NdCoSb2 (space group P4/nmm)
functional: PBEsol+DMFT
electronic specific heat coefficient: 17.752 mJ/(mol K²)

MgLaNi2Si2 (space group P-3m1)
functional: PBEsol+DMFT
electronic specific heat coefficient: 9.984 mJ/(mol K²)

Hf2ZrMo3N6 (space group P-62m)
functional: PBEsol+DMFT
electronic specific heat coefficient: 8.23 mJ/(mol K²)

Mo2PtNi (space group Pmm2)
functional: PBEsol+DMFT
electronic specific heat coefficient: 9.512 mJ/(mol K²)

Ti2CoSb (space group P2_1/m)
functional: PBEsol+DMFT
electronic specific heat coefficient: 9.756 mJ/(mol K²)

TaRh (space group P4/mmm)
functional: PBEsol+DMFT
electronic specific heat coefficient: 3.526 mJ/(mol K²)

TaNiSi (space group F-43m), biaxially strained by -1% in the (001) plane
functional: PBEsol+DMFT
electronic specific heat coefficient: 5.313 mJ/(mol K²)

ZrHf4Co (space group P4/mmm), uniaxially strained by +1.2% along [001]
functional: PBEsol+DMFT
electronic specific heat coefficient: 17.700 mJ/(mol K²)

HfTa2TiO8 (space group P2/m), at 7.5 GPa
functional: PBEsol+DMFT
electronic specific heat coefficient: 47.33 mJ/(mol K²)

Mg2HfZrRh2Ga2 (space group P-4m2)
functional: PBEsol+DMFT
electronic specific heat coefficient: 11.544 mJ/(mol K²)

Sc4CoCu2Ga (space group R-3m), biaxially strained by -1.2% in the (10-10) plane
functional: PBEsol+DMFT
electronic specific heat coefficient: 10.456 mJ/(mol K²)

ZrTiSe2Te2 (space group P2/m), sheet, 1 layer
functional: PBEsol+DMFT
electronic specific heat coefficient: 3.678 mJ/(mol K²)